| Formula | Symmetry | Method | Remark | Result | measured |
|---|---|---|---|---|---|
| Pt4Sc5Si | P4/mmm, no. 123 | r²SCAN+rVV10 | doubtful: it includes the strain energy of another functional's geometry | heat of formation -1.2 eV/atom | - |
| MnSrBaSe3 | Pnma, no. 62 | r²SCAN+rVV10 | - | Ba 5p electron count per atom (filled states) 6.0; centroid of the occupied Ba 5p PDOS (E_VBM = 0) -12.68 eV; Mn 3d electron count per atom (filled states) 5.4; centroid of the occupied Mn 3d PDOS (E_VBM = 0) -2.56 eV; Se 4p electron count per atom (filled states) 5.3; centroid of the occupied Se 4p PDOS (E_VBM = 0) -2.01 eV | - |
| Rh2Ir | I4_1/amd, no. 141 | r²SCAN | - | a 3.815 Å; lattice parameter c 22.87 Å; D_calc 15.89 g cm⁻³; average nearest-neighbor distance ⟨d_NN⟩ 2.683 Å; minimum atomic pair distance r_min 2.676 Å | - |
| InGa14Al | Amm2 | r²SCAN | - | In 5s partial density of states at the Fermi level per eV per In atom 0.11; In 5p partial density of states at the Fermi level per eV per In atom 0.21; Ga 4s partial density of states at the Fermi level per eV per Ga atom 0.11; Ga 4p partial density of states at the Fermi level per eV per Ga atom 0.24; Al 3p partial density of states at the Fermi level per eV per Al atom 0.21 | - |
| bcc W(110) on top of perovskite CaSnO3(001), fit 2 | - | r²SCAN+rVV10 | this method failed a lab check: work of separation | interface separation energy 3.40 J m-2 | - |
| Be2Mg2STe3 | P-4m2 | r²SCAN | - | lowest zone-center optical phonon frequency (negative if imaginary) 38.61 cm⁻¹; mean electronic dielectric constant ε_∞ 5.630; mean long-wavelength refractive index 2.373; optical anisotropy Δn (n_e − n_o) 0.009 | - |
| Ga3Zn8Sr3 | C2/m, no. 12 | r²SCAN | - | average Bader volume of Sr 18.4 Å3; average Bader volume of Zn 19.4 Å3; average Bader volume of Ga 23.0 Å3 | - |
| antifluorite Be2C | - | PBE | - | G (polycrystalline average) 230 GPa; E (polycrystalline average) 501 GPa; polycrystalline Poisson's ratio ν 0.0870; C11 572 GPa; C12 17.1 GPa; C13 17.1 GPa | Young's modulus = 340 GPa (ceramic, sintered), Poisson's ratio = 0.1 (ceramic, 298 K, hot pressed, 92% dense, 90-96% pure) |
| MnCd3Cl8 | R-3m, no. 166 | r²SCAN + spin-orbit coupling | - | anisotropy constant K 0.0005 MJ/m³ | - |
| AuCu II | - | r²SCAN | - | Cu 3d partial density of states at the Fermi level per eV per Cu atom 0.094; Au 5d partial density of states at the Fermi level per eV per Au atom 0.078 | - |
| MnMgLi4N4 | I-42m, no. 121 | r²SCANh | - | largest site-resolved magnetic moment 1.05 Bohr magnetons; μ_0M_s 0.12 T; energy gain of the FM state over the most stable alternative spin configuration 3 meV per magnetic atom | - |
| SrVH2O | I4/mcm | r²SCAN | - | VB1–VB2 splitting in the spin channel of the VBM 0.00 eV | - |
| CrNbCs2As4 | Ccce, no. 68 | r²SCAN | - | D_calc 4.51 g cm⁻³; cohesive energy E_c 3.26 eV/atom | - |
| AuCuDy | I4mm, no. 107 | PBEsol | 4f moments left out | net spin moment 0.0 μB per atom | - |
| RhScP | P-62m, no. 189 | r²SCAN | - | interband imaginary permittivity ε″ at 0.5 eV 31; interband imaginary permittivity ε″ at 0.75 eV 20; interband imaginary permittivity ε″ at 1 eV 12; interband imaginary permittivity ε″ at 1.25 eV 12; interband imaginary permittivity ε″ at 1.5 eV 15; interband imaginary permittivity ε″ at 2 eV 15 | - |
| Pd5Ba2B4 | C2/m, no. 12 | r²SCAN | - | Ba 5d partial density of states at the Fermi level per eV per Ba atom 0.22; Pd 4d partial density of states at the Fermi level per eV per Pd atom 0.25; B 2p partial density of states at the Fermi level per eV per B atom 0.32 | - |